{"formula": "NbTaW2", "sg": "P4/mmm", "xc": "MS2", "conventional cell volume [Å³]": 66.02, "number of atoms in the cell": 4}
{"formula": "rhombohedral Rb3Sc2Cl9", "sg": "R-3c, #167", "xc": "r2SCAN+rVV10", "unit cell volume (hexagonal axes, Z = 6) [Å³]": 2289}
{"formula": "β-tellurium trioxide", "xc": "TM", "volume of the conventional unit cell (hexagonal axes, 24 atoms) [Å³]": 274.3}
{"formula": "tetragonal YScInN3", "sg": "I4mm, #107", "xc": "PET-OMat-S (machine-learned potential)", "unit cell volume [Å³]": 158.3, "number of formula units Z": 2, "volume per atom [Å³]": 13.19}
{"formula": "tetragonal Y3PtAg2", "sg": "P4/mmm, #123", "xc": "BEEF-vdW", "cell volume V (Z = 1) [Å³]": 141.2}
{"formula": "Bi4SSeTe4", "sg": "Pm", "xc": "PET-OMAD-S+D3(BJ) (machine-learned potential)", "unit cell volume [Å³]": 293.0, "number of atoms in the cell": 10, "volume per atom [Å³]": 29.30}
{"formula": "monoclinic Co10Ag3Pd", "sg": "Pm, #6", "xc": "MACE-MPA-0 (machine-learned potential)", "unit cell volume [Å³]": 181.4, "number of formula units Z": 1}
{"formula": "orthorhombic Sr6SiGeO2", "sg": "Pmma, #51", "xc": "PBE", "conventional cell volume (20 atoms) [Å³]": 525.1}
{"formula": "rhombohedral KLaS2 (potassium lanthanum sulfide)", "sg": "R-3m, #166", "xc": "r2SCAN+D3(BJ)", "cell volume V (hexagonal axes) [Å³]": 343.1, "number of atoms in the cell": 12}
{"formula": "monoclinic Cr2MoMnO8", "sg": "Cm, #8", "xc": "SevenNet-l3i5 (machine-learned potential)", "volume of the unit cell (Z = 2) [Å³]": 300.7}
{"formula": "triclinic YCuW2O8", "sg": "P-1, #2", "xc": "r2SCAN", "unit-cell volume [Å³]": 154.4, "number of atoms in the cell": 12}
{"formula": "Al3LuSc2O9", "sg": "P3m1", "xc": "PBEsol", "conventional cell volume [Å³]": 172.5, "number of formula units Z": 1}